Simulation summary

La3RuAl (Fmmm, #69) by PET-OMat-S (machine-learned potential) → cell volume V 1091 Å³, number of atoms in the cell 40